compound, space group, case, method, remark, result, measured
Ba₂HfTe₄, No. 11, -, r²SCAN+rVV10, -, E_f -1.5 eV/atom, -
TiMo3S2Se4Te2, P3m1, -, GAM, -, calculated VBM–CBM gap 0.0 eV, -
Ca₂AuN, No. 63, "(001)-oriented surface, outermost layer Ca₂AuN, subsurface Ca₂AuN", r2SCAN, -, "Ca surface-atom displacement along the outward normal, referenced to the slab center -0.02 Å; Au surface-atom displacement along the outward normal, referenced to the slab center -0.03 Å; N surface-atom displacement along the outward normal, referenced to the slab center -0.13 Å", -
C₉H₆DyN₃O₇, No. 2, -, HSE06, 4f levels left out, calculated energy band gap of an isolated layer 3.36 eV, -
Mn₄Fe₂Ga₃, No. 164, -, r²SCAN+DMFT at 600 K with a fixed double counting, -, relative change in resistivity for a tenfold reduction in the assumed scattering rate 1 %; thermoelectric power factor S²σ of the paramagnetic phase at 600 K from DMFT 0.0 μW/(cm K²); DMFT-calculated κel at 600 K 7.69 W m-1 K-1, -
TaPdAu₄, No. 12, -, r2SCAN, -, Ta 5d partial density of states at the Fermi level per eV per Ta atom 1.34; Pd 4d partial density of states at the Fermi level per eV per Pd atom 0.48; Au 5d partial density of states at the Fermi level per eV per Au atom 0.12, -
In₂GaAs₂Sb, No. 1, "neutral vacancy on the arsenic sublattice (VAs) (site 1 of 4), supercell size: 36 atoms", r2SCAN, -, average nearest-neighbor outward relaxation at the defect site -0.163 Å; largest atomic shift in the host crystal 1.141 Å, -
CaPt(BO3)2, R-3, at 300 K, r2SCAN, -, frequency below which phonons contribute 50% of κL in 100 nm grains 100 cm-1; frequency below which phonons contribute 90% of κL in 100 nm grains 208 cm-1, -
Ba₂AlBiO₆, No. 225, -, r2SCAN, without LO-TO splitting, maximum zone-center phonon frequency (no LO-TO splitting) 685 cm-1, -
Ni₅(SeO₃)₄Br₂, No. 2, -, r²SCAN+U, -, Ni 3d PDOS per atom integrated over occupied states 8.2; band center ε_3d − E_VBM of occupied Ni states -2.77 eV; Se 4p PDOS per atom integrated over occupied states 2.1; band center ε_4p − E_VBM of occupied Se states -5.06 eV; Br 4p PDOS per atom integrated over occupied states 5.6; band center ε_4p − E_VBM of occupied Br states -1.11 eV, -
Nb₂Se₉, No. 2, -, r2SCAN, -, hole Fröhlich coupling constant 2.4; Fröhlich α for electrons 1.4, -
VS₂/1L-BiOI contact, -, -, r²SCAN+rVV10 with HSE06 band edges, "this method failed a lab check: a barrier's change between two contacts, against spectra", hole Schottky barrier 1.26 eV, -
rhombohedral Bi, No. 166, 300 K, r²SCAN+rVV10, -, median mean free path of heat-carrying phonons 23 nm; median group velocity of heat-carrying phonons 1.2 km/s; median lifetime of heat-carrying phonons 19 ps, -
NdVO₃, No. 2, -, r²SCAN+U, 4f levels left out, energy above hull (E_hull) 0.0 meV/atom; density ρ 6.79 g/cm3; M_tot (excl. 4f) 0.00 μB per formula unit, "NdVO3 (perovskite, Pnma): density = 6.868 g/cm³ (from unit-cell volume)"
PaPuMoO₆, No. 163, -, r²SCAN+U, -, mean atoms-in-molecules (AIM) basin volume for Pa 15.8 Å³; mean atoms-in-molecules (AIM) basin volume for Pu 16.9 Å³; mean atoms-in-molecules (AIM) basin volume for Mo 12.3 Å³; mean atoms-in-molecules (AIM) basin volume for O 14.0 Å³, -
Rb2NaPuCl6, P21/c, -, HSE06, -, calculated VBM–CBM gap 3.7 eV, -